Computed values

PdAu6Al (P4/mmm) by r2SCAN (remark: doubtful: it includes the strain energy of another functional's geometry) -> E_form -0.1 eV atom⁻¹
IrPtZnGa (F-43m) by r2SCAN -> unscreened Drude plasma energy 5.75 eV, lowest plasmon energy ħω_pl 19.79 eV, plasmonic quality factor −ε1/ε2 at 633 nm 0.05, solar energy absorption of an opaque layer 42 %, visible light transmittance of a 10 nm film 29 %, mean imaginary part of the interband dielectric function from 800 to 2500 nm 24
Mg5AuGa2 (Pbam) by r2SCAN -> L* value 91, colour parameter a* -1, colour coordinate b* 0.00, C*ab 1
KBeTiS3 (Cmcm) by HSE06 -> size of the largest magnetic moment inside any titanium atomic sphere 0.81 Bohr magnetons